Simulation summary

SnSbSe (C2/m) | AFQMC on cohesion (with the RPA's size correction) | cohesive energy by AFQMC: 3.149 eV per atom | share of the cohesive energy that comes from correlation: 62 %
gallium arsenide | AFQMC on cohesion (with the RPA's size correction) | cohesive energy by AFQMC: 3.39 eV per atom | share of the cohesive energy that comes from correlation: 48.7 % [experiment: cohesive energy = 651 kJ/mol (298 K, from formation enthalpies)]